## CsLaCl4 [R-3m]
SevenNet-l3i5 (machine-learned potential) results
cell volume V (hexagonal axes, Z = 3): 627.7 Å³

## ordered Sc0.5Ga0.5N [C2/m]
PET-MAD-S 1.6 (machine-learned potential) results
cell volume (24 atoms): 250.5 Å³
volume per atom: 10.44 Å³

## Al1 O4 Sr2 [I4/mmm]
LDA results
unit-cell volume: 172.2 Å³
number of formula units Z: 2
volume per atom: 12.30 Å³

## S2 Sn1 [P42/nmc]
HSE06+D3 results
conventional cell volume (6 atoms): 148.6 Å³

## C14 TiCr2 [P63/mmc]
r2SCAN+rVV10 results
unit cell volume: 157.9 Å³
number of atoms in the cell: 12

## Ba2 Cu1 Pt4 Sb3 [P-4m2]
r2SCAN results
volume of the unit cell: 231.4 Å³
number of atoms in the cell: 10
volume per atom: 23.14 Å³

## Ca1 Hf1 Na2 Te4 [P2/m]
PBEsol results
unit cell volume (8 atoms): 236.8 Å³

## (C4H4N2)(C2Br4) [P-1]
r2SCAN+rVV10 results
volume of the conventional unit cell (Z = 1): 254.6 Å³

## Ba3 O9 W2 [R-3c]
r2SCAN+rVV10 results
cell volume (hexagonal axes): 1226 Å³
number of formula units Z: 6

## tetragonal MoO2
PBEsol results
cell volume V: 67.37 Å³
number of atoms in the cell: 6

## ordered Sn0.5Si0.5C [P-4m2]
PBE+D3 results
remark: doubtful
unit cell volume (4 atoms): 51.99 Å³

## Bi1 Sb1 [F-43m]
PBE results
unit cell volume: 364.6 Å³
number of formula units Z: 4
volume per atom: 45.58 Å³

## ordered CGe3.5Si1.5 [P3m1]
PET-OMat-S (machine-learned potential) results
cell volume V (12 atoms): 225.2 Å³

## Ga5 La1 Pd1 [P4/mmm]
MS1 results
volume of the unit cell: 136.3 Å³
number of atoms in the cell: 7
volume per atom: 19.47 Å³

## Fe1 Sb1 Te1 [P21/c]
r2SCAN results
cell volume (Z = 4): 256.3 Å³
volume per atom: 21.36 Å³

## Hg1 Se2 Zn1 [R3m]
PW91 results
cell volume (hexagonal axes): 323.2 Å³
number of formula units Z: 3

## Cs1 H1 In1 [R-3m]
r2SCAN+rVV10 results
cell volume V (hexagonal axes, 18 atoms): 547.4 Å³

## Br2 Mo1 Nb1 S2 [Imm2]
r2SCAN+rVV10 results
conventional cell volume (24 atoms): 517.2 Å³
volume per atom: 21.55 Å³

## BeHfSi [P63/mmc]
r2SCAN results
conventional cell volume: 84.04 Å³
number of atoms in the cell: 6

## Co2 Ge1 S4 [I-42m]
PET-OMat-S (machine-learned potential) results
remark: doubtful: it relaxed to a cell whose proportions differ from the given one's by over 8%
unit cell volume: 265.8 Å³
number of atoms in the cell: 14

## B6 Y1 [Pm-3m]
MACE-MPA-0 (machine-learned potential) results
unit cell volume: 69.64 Å³
number of atoms in the cell: 7

## Ge2V3O10 [P42/mnm]
r2SCAN+U results
unit cell volume (Z = 2): 288.6 Å³

## Co1 Mg1 S2 [R3m]
r2SCAN+rVV10 results
volume of the conventional unit cell (hexagonal axes): 243.2 Å³
number of formula units Z: 3

## Li2 Na2 O1 S1 [R3m]
MACE-MPA-0 (machine-learned potential) results
unit cell volume (hexagonal axes): 287.8 Å³
number of formula units Z: 3
volume per atom: 15.99 Å³